Simulation summary

crystal, symmetry, system, method, remark, result
TiGeO4, Cmmm, -, DFT (r2SCAN), -, strongest infrared line 293 cm-1; strongest infrared line's intensity 2163 km/mol; total infrared intensity 8971 km/mol; highest polar longitudinal frequency 813 cm-1
trigonal Sc2C(01-11)/rhombohedral KLaTe2(01-12) junction, -, -, r²SCAN+rVV10, -, shortest distance across 2.60 Å; interface dipole -1.00 eV
SnGe3Te4, Pmn21, hole carriers, r²SCAN + SOC, "The undoped crystal's own electrons and holes change the coefficient by 10 μV/K or more up to 10¹⁸ per cm³ at 600 K and up to 10¹⁹ at 900 K, and the second set's often at heavier doping and lower temperature too. Those values hang on the gap, and on giving electrons and holes the same relaxation time. r2SCAN usually makes a gap too narrow. HSE06 gives these bands a gap of 0.64 eV", highest power factor over relaxation time (300 K) 21 ×10¹⁰ W/(m K² s); highest power factor over relaxation time (600 K) 62 ×10¹⁰ W/(m K² s); highest power factor over relaxation time (900 K) 94 ×10¹⁰ W/(m K² s)
Ni2Ge, P63/mmc, -, DFT (r2SCAN), -, interband ε2 (0.5 eV) 28; interband ε2 (0.75 eV) 17; interband ε2 (1 eV) 21; interband ε2 (1.25 eV) 25; interband ε2 (1.5 eV) 19; interband ε2 (2 eV) 14
Hg3BiClI2, Pm, -, DFT (LDA), -, formation energy -0.44 eV/atom
Tl2GeBr4, C2/m, -, r²SCAN+rVV10, -, electron mass (along b) 0.21 m_e; electron mass (at 4° from the normal to the bc plane) 0.29 m_e; electron mass (at 4° from c) 0.61 m_e
CaScSb, P4/nmm, "neutral Va_Sb defect, 24-atom host supercell", DFT (PBEsol), -, density of states within about 0.4 eV of the Fermi level 1.014 states/eV per atom
LaIr2Zn9, I41/amd, 193Ir nuclear gamma resonance (NGR) spectrum, DFT (r2SCAN), -, isomer shift against Ir metal (Ir) -0.01 mm/s
ZnIn2GeN4, I-42m, -, DFT (r2SCAN), -, electron density of states mass 0.097 m_e; effective density of conduction states at 300 K 7.5e+17 per cm³; distance to the next conduction band 2.92 eV; hole mass 1.0 m_e; hole density of states mass 2.1 m_e; effective density of valence states at 300 K 7.4e+19 per cm³
Cd3BeO4, Pmn21, -, DFT (r2SCAN), signs depend on the cell's orientation, Pockels coefficient (r33) -3.95 pm/V; Pockels coefficient (r13) 3.64 pm/V; Pockels coefficient (r51) 3.26 pm/V; Pockels coefficient (r42) 2.95 pm/V; Pockels coefficient (r23) 2.77 pm/V
Zn3Mo2O9, P21/m, "Cu_Zn defect (site 3 of 3), substitution level 1/6", DFT (PBEsol), -, net spin moment of the cell 1 μB; largest spin moment on one atom 0.609 μB
SrY2Ag2, P4/mbm, -, DFT (r2SCAN), -, plasma frequency 2.31 eV; rms Fermi velocity 2.35 ×10⁵ m/s; resistivity times mean free path 24.4 ×10⁻¹⁶ Ω m²; lowest plasma frequency 2.15 eV; highest plasma frequency 2.62 eV; resistivity times mean free path along best axis 18.9 ×10⁻¹⁶ Ω m²